Computed values

SrGaO(BO3) in Pccn by r²SCAN => shear modulus 26.6 GPa, Young modulus 71.2 GPa, Poisson's ratio ν 0.34, volumetric mass density 3.87 g/cc, bulk modulus 70.6 GPa, elastic anisotropy index Aᵁ 1.0
Sr3YO4 in P2/c by r2SCAN+rVV10, for the best-conducting or the mean polarisation => E_pl of the lowest plasmon mode (best-conducting or average polarization) 2.15 eV
Mg2InSbO6 in R3 by HSE => BTE-calculated κ_latt in the direction of easiest heat flow at room temperature (DFT-HSE06) 11.32 W m-1 K-1
PuCl3 in R-3 by r2SCAN+rVV10 => energy above the convex hull 104 meV atom⁻¹, cohesive energy per atom 4.32 eV atom⁻¹, volumetric mass density 4.54 g/cc, formation energy with SOC -2.385 eV atom⁻¹; vs measured: PuCl3 (P63/m): density = 5.7 g/cm³ (298 K, X-ray); PuCl3 (hexagonal, P63/m): formation enthalpy = -2.49 eV/atom
TaxW1−xSe2 (x = 0.5) in P6_3/mmc, substitutionally disordered alloy by r2SCAN+rVV10 => average magnitude of the local Ta spin moment (atomic spheres) 0.06 μ_B, average magnitude of the local W spin moment (atomic spheres) 0.11 μ_B
Y3Co2Al7 in R-3m by r²SCAN => volumetric mass density 4.39 g/cc
Ge5Si in P21, Sn substituting for Ge (site 2 of 5), 1 in 20 by HSE => substitutional energy 0.39 eV
Sr2InNpO6 in P2_1/c by r2SCAN+U => energy above the convex hull 10 meV atom⁻¹, volumetric mass density 7.08 g/cc
BaAgInF6 in P312 by r²SCAN => peak center of the strongest Raman line 489 cm-1, percentage share of the strongest Raman line in the spectrum's area 58, absolute Raman scattering efficiency of the strongest line 28 ×10⁻⁹ per cm per sr, sum of the scattering efficiencies of all Raman lines 47 ×10⁻⁹ per cm per sr, mean optical dielectric constant 2.23
CuTi2O5 in C2/c by HLE16 (remark: doubtful) => calculated largest E_g near the Fermi energy 1.103 eV
Hf6Nb2CrIn3 in Cmmm by HSEsol => calculated electronic band gap 0.00 eV
Y2SiO5 (−111) (X2 oxyorthosilicate structure) covered by Ru (0001) by r2SCAN+rVV10 (remark: this method failed a lab check: a work of adhesion's change between two substrates) => work of separation W_sep 1.30 J m⁻², work of adhesion (lesser of the work of separation and twice the metal surface energy) 1.30 J m⁻², angle of contact 127 degrees
AgGaBr4 in C2 by GGA-PBEsol => max. Γ phonon freq. (computed cell) 273.2 cm-1
R-3c Al2O3(11-23) on P42/nmc ZrO2(001) by r2SCAN+rVV10 => work of separation W_sep 2.15 J m⁻², shortest distance across the interface 1.73 Å, interface dipole Δ -0.805 eV
Ag2CdGeSe3Te in Cm by r²SCAN => lowest q = 0 optical phonon frequency ν_opt (minus sign if imaginary) 24.41 cm-1
Y2Cu2In in P4/mbm by r²SCAN => unscreened free-carrier plasma energy ħω_p 4.01 eV, smallest principal Drude plasma energy ħω_p 3.35 eV, lowest plasmon energy ħω_pl 13.09 eV, plasmonic FOM (−Re ε/Im ε) at 633 nm 0.23, opaque-surface solar absorptance α_sol 41 %, luminous transmittance of a 10 nm thick film 34 %